Calculated properties

Li2SiO3 (lithium metasilicate) [No. 36] | DFT (r2SCAN) | effective mass of electrons: 0.57 m_e
CuAlS2 (copper aluminum disulfide) [No. 122], using the CuAlSe2 cell parameters | DFT (PBEsol) | directionally averaged hole effective mass (harmonic mean): 0.648 m_e; vs experiment: unstrained CuAlS2 (I-42d): hole mass 1.1 m_e (single crystal, heavy holes, topmost valence band V1, from exciton translation mass 1.0-1.3, exciton reflectivity analysis)
YZnSn [No. 186], using the YAuSn cell parameters | DFT (PBEsol) | calculated energy gap: 0.00 eV
CuGeI3 [No. 156] | hybrid DFT (HSE06) | calculated energy gap: 1.49 eV
SnSiC2 [P-4m2] | rSCAN (remark: doubtful: it includes the strain energy of another functional's geometry) | mixing energy relative to SiC and SnC in the F-43m structure: 112.3 meV atom⁻¹
Pb2GaSbO6 [No. 146] | r2SCAN+rVV10 | crystallographic density Dx: 9.41 g/cc | formation energy ΔEcp relative to the most competing phases: 64 meV atom⁻¹ | cohesive energy of the solid: 4.53 eV per atom
ZnCN2 (zinc cyanamide) [No. 15] | r2SCAN+D4 | crystallographic density Dx: 3.51 g/cc | formation energy ΔEcp relative to the most competing phases: 40 meV atom⁻¹
LuOF [P4/nmm] | vdW-DF-cx | ΔEf: -3.82 eV per atom